HSE06+D3 run on vanadyl arsenate (VAsO5) in P4/nmm, No. 129 finished: D_calc = 3.807 g cm⁻³, mean NN distance = 1.650 angstrom, a-axis lattice constant = 6.382 angstrom, c-axis length = 4.409 angstrom, average of the 4 shortest interatomic distances from the As site = 1.686 angstrom
r2SCAN+rVV10 run on SnCu2Cs2S4 in Fddd, No. 70 finished: calculated minimum vertical gap between the valence and conduction bands = 1.99 eV
r²SCAN run on Cu2PdCa8 in Cm, No. 8 finished: resistivity × MFP, worst axis = 32.3 ×10⁻¹⁶ Ω m²
PET-OMat-S (machine-learned potential) run on In4Cu2SbPSe4 in C222, No. 21 finished: compression modulus = 50 GPa
r²SCAN run on RhCa2Si2 in C2/m, No. 12 finished: mean Ca Bader volume = 14.1 Å3, mean Rh Bader volume = 23.8 Å3, mean Si Bader volume = 25.3 Å3
r²SCAN run on ordered Mg0.5Zn0.5S in P3m1, No. 156 (remark: signs depend on the cell's orientation) finished: NLO coefficient d22 = -4.69 pm/V, NLO coefficient d33 = -2.26 pm/V, NLO coefficient d31 = 1.91 pm/V
SevenNet-0 (machine-learned potential) run on ordered AgCd0.5Zn1.5GaS4 in P1, No. 1, -3% [010] uniaxial strain finished: volume per atom = 21.7 Å³/atom
B1WC run on Zn3AsBrCl2 in Pm, No. 6 (remark: doubtful: it includes the strain energy of another functional's geometry) finished: E_mix (ref. Zn3AsCl3 and Zn3AsBr3, both Pm) = 6.808 meV/atom
r²SCAN run on Pt8Zr in I4/mmm, No. 139 finished: DOS(E_F) (with SOC) = 0.90 per eV per atom, cohesive energy with SOC = 5.72 eV per atom
r2SCAN+rVV10 run on WTa2O7 in Immm, No. 71 finished: volume per atom = 12.7 Å³/atom
r2SCAN+rVV10 run on TiSeSN3Cl2 in P-1, No. 2 finished: volume per atom = 19.5 Å³/atom
r2SCAN+rVV10 run on La8AsTe4S3 in R-3m, No. 166 finished: width of the photon-energy range with hyperbolic dispersion = 0.19 eV, average imaginary part of the interband relative permittivity (800–2500 nm) = 26
GGA-PBEsol run on InB3P4 in P-4m2, No. 115 finished: calculated energy gap = 0.00 eV
r²SCAN run on VFe4Ga3 in Fmmm finished: largest on-site spin moment (sphere-integrated) = 2.22 μ_B, energy of the lowest competing magnetic order relative to the lowest altermagnetic order = -139 meV per magnetic atom
r²SCAN run on MgTlKF4 in I4mm, No. 107 finished: m_e* (∥ ab) = 0.41 m_e
r²SCAN run on Pb2LiIO6 in C2/m, No. 12 finished: electron effective mass m* = 1.20 m_e
r2SCAN shifted to the HSE06 gap run on BaNa2Si4 in Ima2, No. 46 finished: refractive index n_a at 589 nm = 4.30, n_b(589 nm) = 4.17, refractive index n in the crystallographic c direction at λ = 589 nm = 4.29
r2SCAN + SOC run on SnSc2Te4 in C2/m, No. 12, conduction-band electrons (remark: The undoped crystal's own electrons and holes change the coefficient by 10 μV/K or more up to 10¹⁹ per cm³ at 300 K, up to 10²⁰ at 600 K and up to 10²⁰ at 900 K, and the second set's often at heavier doping and lower temperature too. Those values hang on the gap, and on giving electrons and holes the same relaxation time. r2SCAN usually makes a gap too narrow. HSE06 gives these bands a gap of 0.27 eV) finished: S (600 K, doping 1e+18 cm⁻³) = -65 μV K⁻¹, S (600 K, doping 1e+19 cm⁻³) = -93 μV K⁻¹, S (600 K, doping 1e+20 cm⁻³) = -179 μV K⁻¹, S (600 K, doping 1e+21 cm⁻³) = -73 μV K⁻¹
r²SCAN run on Sc6AlSi2 in Immm finished: D_calc = 3.14 g cm⁻³
strained cells' stresses (r2SCAN+rVV10) run on LaPbNaTe3 in Imm2, No. 44, temperature: 600, bands: hse06, carriers: holes, doping: 19 finished: longitudinal elastic constant supplied to AMSET = 63 GPa
r²SCAN run on CrSiSe2F in P4/mmm, No. 123 finished: density of electronic states at ε_F = 0.47 per eV per atom
r2SCAN+rVV10 run on CeCs3Sb2Te6 in C2/m, No. 12 finished: electron DOS mass m_de = 3.1 m_e, effective density of states in the conduction band at 300 K = 1.3e+20 cm⁻³, E(next same-spin CB) − E(lowest CB) = 0.00 eV, density of states effective mass of holes = 18 m_e, N_v at 300 K = 2e+21 cm⁻³, separation of the two highest valence bands in the VBM spin channel = 0.69 eV
r²SCAN run on NiSn2 in I4/mcm finished: ΔH_f = -0.04 eV per atom
PBEsol+SOC run on Zn2TaTi3 in P-3m1, No. 164, same cell size and shape as Ti3TaSn2 finished: average DOS within approximately ±0.2 eV of the Fermi level = 1.468 states/eV per atom